Simulation summary

Sb2SSeTe, neutral Se vacancy in a sheet, 20-atom cell | r2SCAN meta-GGA (remark: doubtful) | ionization potential 4.85 eV
Cd2AlO4 (I4/mmm) | DFT (PBEsol) | energy of formation -1.51 eV per atom
Ba2AgZn3Sb4 (P-4m2) | optB88-vdW (remark: doubtful) | density of states within about 0.4 eV of the Fermi level 0.279 states/eV per atom
C6H3B3F9K3 (P-1) | r2SCAN+rVV10 | elastic constant (C24) 8.8 GPa | elastic constant (C25) 0.0 GPa | elastic constant (C26) -1.2 GPa | elastic constant (C34) 6.3 GPa | elastic constant (C35) -1.6 GPa | elastic constant (C36) -5.4 GPa
Fr2Mg2(SO4)3(100) slab (P213) | r2SCAN meta-GGA | surface energy 0.52 J/m²
NaSr2AcTe4 (P2/m) | r2SCAN+rVV10 shifted to the HSE06 gap | refractive index at 589 nm (at 43° from a) 2.60 | refractive index at 589 nm (along b) 2.63 | refractive index at 589 nm (at 24° from c) 2.67
WSeS/SnSe2 bilayer | r2SCAN+rVV10 with HSE06 band edges (remark: this method failed a lab check: barrier for holes) | hole barrier from the lower sheet into the upper -0.596 eV
pyrophyllite dehydroxylate (Al2Si4O11), Si-on-Al antisite, growth conditions giving the lowest defect formation energy | r2SCAN+rVV10 with HSE06 band edges | formation energy with Fermi level at valence band top (charge +1) -2.72 eV | formation energy with Fermi level at valence band top (charge -1) 7.53 eV
KBePO4 (Pna21), Ba on K's site, in the growth that favours it most | r2SCAN with HSE06 band edges (remark: further charges may be stable) | formation energy with Fermi level at valence band top (charge +1) -3.43 eV | formation energy with Fermi level at valence band top (charge -1) 10.14 eV
LaSc2Pd2 (I4/mmm) | r2SCAN meta-GGA | interband ε2 (0.5 eV) 61 | interband ε2 (0.75 eV) 51 | interband ε2 (1 eV) 33 | interband ε2 (1.25 eV) 33 | interband ε2 (1.5 eV) 20 | interband ε2 (2 eV) 14
Ag2AlBSe4 (I-4), B vacancy | HSE06 hybrid DFT | transition level above valence band (0/-1) 0.59 eV | transition level below conduction band (0/-1) 1.77 eV | transition level above valence band (-1/-2) 1.14 eV | transition level below conduction band (-1/-2) 1.22 eV | transition level above valence band (-2/-3) 1.35 eV | transition level below conduction band (-2/-3) 1.01 eV
Cr2Se3 (R-3c) | r2SCAN meta-GGA | nearest neighbours (Cr–Se) 2.52 Å
SrPtZn2 (Cmcm) | r2SCAN meta-GGA | states at Fermi level with spin-orbit coupling 0.46 per eV per atom
Pd (001)–CdF2 (111) interface | r2SCAN+rVV10 with HSE06 band edges | electron barrier 0.90 eV
Fr2Rb3F6 (C2/m) | r2SCAN meta-GGA | volume 27.1 Å³ per atom
Ca2TiSnSi2O10 (P-1), Sn-site Al, growth conditions giving the lowest defect formation energy | r2SCAN with HSE06 band edges | formation energy with Fermi level at valence band top (charge -1) 3.06 eV
Pt3Al (P4/mbm) | r2SCAN meta-GGA | density of states within about 0.4 eV of the Fermi level 0.501 states/eV per atom
Z-phase TaCrN, (001) plane strained biaxially by -1.5% | r2SCAN+rVV10 | calculated band gap 0.00 eV
TlNdTe2 (R-3m) | r2SCAN+rVV10 | mean Bader charge (Tl) 0.50 e | mean Bader charge (Nd) 1.75 e | mean Bader charge (Te) -1.12 e
ordered ScGa2Al0.5In0.5O6 (C2), uniaxial [100] strain of +1% | DFT (PBEsol) | energy relative to the unstrained cell 0.449 meV/atom | uniaxial stress, positive in tension 1.578 GPa
BaSe2Te (Cc) | PET-MAD-S 1.6+D3(BJ) (machine-learned potential) (remark: doubtful: it relaxed to a cell whose proportions differ from the given one's by over 8%) | lowest optical phonon at the zone centre (negative if imaginary) 24.41 cm⁻¹
ordered Cd0.2Zn0.8Se0.2Te0.8 (R3m), (10-10) plane strained biaxially by -1.2% | PET-MAD-S 1.6 (machine-learned potential) | energy relative to the unstrained cell 2.277 meV/atom | mean in-plane stress, positive in tension -1.068 GPa
Ca2PdZn2 (C2/c) | r2SCAN meta-GGA | unscreened plasma energy of free electrons 3.58 eV | least unscreened plasma energy over polarisations 3.26 eV | lowest plasmon 10.82 eV | plasmonic quality −ε1/ε2 at 633 nm 1.3 | sunlight absorbed by an opaque piece 30 % | daylight through a 10 nm film 44 %
Y4Te2SeS4 (C2/m) | r2SCAN+rVV10 | vibrational free energy (50 K) 31 meV/atom | vibrational free energy (100 K) 26 meV/atom | vibrational free energy (200 K) 6 meV/atom | vibrational free energy (298 K) -25 meV/atom | vibrational free energy (600 K) -163 meV/atom | vibrational free energy (1000 K) -405 meV/atom
Rb4InAsCl12 (P4/mmm) | r2SCAN+rVV10 shifted to the HSE06 gap | refractive index at long wavelengths 1.84 | electronic permittivity 3.39 | refractive index at 589 nm 2.13 | birefringence at long wavelengths 0.017 | birefringence at 589 nm 0.267 | onset of direct absorption at 1 per μm 1.96 eV
CO2 phase V, temperature: 300 | r2SCAN meta-GGA | lattice thermal conductivity along c at 300 K by the Boltzmann equation in r2SCAN 132.69 W/(m K)
PrErH2Cl4 (P-6m2), Er self-interstitial | HSE06 hybrid DFT (remark: further charges may be stable; 4f levels left out) | transition level above valence band (+3/+2) 2.97 eV | transition level below conduction band (+3/+2) 2.03 eV | transition level above valence band (+2/+1) 3.92 eV | transition level below conduction band (+2/+1) 1.08 eV
V3C2P (P63/mmc) | r2SCAN meta-GGA | states at the Fermi level 0.67 per eV per atom
K2TiSe3 (C2/c) | r2SCAN+rVV10 | electrons per atom (filled shells, K 3p) 6.0 | band centre from the valence band top (filled shells, K 3p) -13.65 eV | electrons per atom (filled shells, Ti 3d) 2.7 | band centre from the valence band top (filled shells, Ti 3d) -2.18 eV | electrons per atom (filled shells, Se 4p) 4.9 | band centre from the valence band top (filled shells, Se 4p) -1.92 eV
CsNa5As2 (Immm) | r2SCAN+rVV10 | density 2.54 g/cm³ | energy above competing phases 33 meV/atom | cohesive energy 2.07 eV/atom
TiAl2 (Cmmm) | phonons alone in r2SCAN, at 300 K | mean free path of electrons at 300 K in r2SCAN 12.3 nm
KTbCr2O8 (P212121) | r2SCAN meta-GGA | nearest neighbours (Cr–O) 1.63 Å | nearest neighbours (Tb–O) 2.27 Å | nearest neighbours (K–O) 2.70 Å